AgRh3Sr2Sb4 [P-4m2, tetragonal] / r2SCAN / wavelength of the reflectance dip 420 nm / reflectivity at the dip wavelength 25 %
YB4 [P4/mbm], electrons / HSE06+SOC / 300 K Seebeck coefficient when doped to 1e+18 carriers per cubic centimeter 2 uV/K / 300 K Seebeck coefficient when doped to 1e+19 carriers per cubic centimeter 2 uV/K / 300 K Seebeck coefficient when doped to 1e+20 carriers per cubic centimeter 3 uV/K / 300 K Seebeck coefficient when doped to 1e+21 carriers per cubic centimeter -2 uV/K
BiHgNa3O [Cmcm, orthorhombic], (110) facet / r2SCAN / vacuum work function 3.04 eV
La2HfN [Immm] / r2SCAN / formation enthalpy -0.80 eV/atom
Fe4MnSi3 [Cmcm, orthorhombic] / r2SCAN / formation enthalpy -0.30 eV/atom
GaScCaO4 [P21/c, monoclinic], nonmagnetic calculation / r2SCAN+U / ρ_calc 4.50 g/cc
C14H8Cu2N6O [C2/c, monoclinic], Cl replacing O, Δμ from equilibrium with the host's decomposition products / r2SCAN+rVV10 with HSE06 band edges / formation energy with the Fermi level at midgap 4.03 eV
Y2ScInO [P4/mmm] / PBEsol / DOS near E_F (about ±0.2 eV) 0.663 states/eV per atom / shear modulus (VRH average) 55.99 GPa / isotropic Young's modulus in the Voigt–Reuss–Hill (VRH) scheme 140.2 GPa / elastic constant C11 173.1 GPa / elastic constant C12 34.18 GPa / elastic constant C13 66.72 GPa